PET-MAD-S 1.6 (machine-learned potential) gives InGa₂AlSb₄ (space group I4̄, #82) an average volume per atom of 30.5 Å³/atom.